Simulation summary

- Ta2Ti4C5 [C2/m, #12]: PBEsol+DMFT Sommerfeld constant 9.03 mJ/(mol K²)
- NiSb4Te7 [P-3m1], at 8 GPa: PBEsol+DMFT Sommerfeld constant 16.91 mJ/(mol K²)
- ordered Na0.5Li0.5BaNb2O6 [I4/mmm, #139], pressurized to 9 GPa: PBEsol+DMFT Sommerfeld constant 5.85 mJ/(mol K²)
- Pd3V [P63/mmc, #194], ε_biax = +1.5% in the (0001) plane, all other strains zero: PBEsol+DMFT Sommerfeld constant 32.580 mJ/(mol K²)